Calculated properties

According to r²SCAN, wolframite-type scandium niobate(11-1) (P2/c, no. 13) has a surface energy of 1.06 J/m2.

At the r²SCAN level, the (100) surface of SrY2O4 (Cmcm) (ending in SrY2O4 over SrY2O4) shows a surface energy of 1.61 J/m2.

According to r²SCAN, Ba2Ag4In3Sn(112) (P-4m2, no. 115) (In-terminated, with Ag beneath) has a surface energy of 0.63 J/m2.

According to PET-OMat-S (machine-learned potential), IrCo7Ni2(100) (C2/m, no. 12) (film 12.5 angstroms in thickness) has a surface energy of 2.52 J/m2.